[r2SCAN] HfScB4 [P6/mmm]: total spin moment per formula unit = 0.00 μB
[r2SCAN] AgTaO5Te [C2/m]: total magnetic moment = 0.00 μB per formula unit
[r2SCAN] InGeSbO6 [P312]: net moment per formula unit = 0.00 μB
[WC] bismuth chromite [R-3c] (remark: not the ground state): magnetic moment = 3.0 μB/formula unit
[r²SCAN+rVV10] CuNiFeTe3 [P21/m]: total spin moment per formula unit = 0.00 μB
[r2SCAN] SnAg2BaS4 [I222]: total spin moment = 0.00 μB per formula unit
[PBEsol] Fe2Mo3Cr [Amm2] (remark: another spin order may be lower): magnetic moment = 3.95 μB per formula unit
[r2SCAN] Pb2Sc3N2 [P-3m1]: magnetic moment = 0.00 μB/formula unit
[EV93] VMnRbF6 [P312] (remark: another spin order may be lower): total magnetic moment = 7.00 μB per formula unit
[r2SCAN] PbW2O7 [Fmm2]: total magnetic moment = 0.00 μB per formula unit
[PBE] TaHfAlO6 [P-1]: net moment per formula unit = 0.00 μB
[r²SCAN+U] rhodium orthovanadate [Imma]: total magnetic moment = 0.00 μB/formula unit
[TASK] Ni3Fe4Mn [Pmm2] (remark: another spin order may be lower): magnetic moment per formula unit = 16.73 μB
[r2SCAN] Na3Ba2V2Se8 [P2]: total magnetic moment = 1.00 μB per formula unit
[SCAN] Ru2MnGe [Fm-3m] (remark: in its own antiferromagnetic order): net moment per formula unit = 0.00 μB
[HSE06] FeCuSr2O3S [P4/nmm] (remark: other calculations of this phase find no net moment): magnetic moment = 5.00 μB/formula unit
[r²SCAN+rVV10] Bi2AgTe4 [Pm]: magnetic moment per formula unit = 0.00 μB
[r2SCAN] yttrium hafnate [Cmcm]: magnetic moment per formula unit = 0.00 μB
[r²SCAN+rVV10] SnMnMg [P4/nmm]: magnetic moment = 0.00 μB per formula unit
[r²SCAN+U] Mn2Ca4O7 [Cmce]: magnetic moment = 0.00 μB per formula unit
[r2SCAN] CoZrGe [P-62m]: magnetic moment = 0.00 μB/formula unit
[HSE06] InMn [P6/mmm] (remark: another spin order may be lower): total spin moment per formula unit = 4.00 μB
[r2SCAN] BeSnN2 [Pna21]: total spin moment = 0.00 μB per formula unit
[r²SCAN+rVV10] LaMg2MnGaP4 [P21/m]: magnetic moment = 0.00 μB per formula unit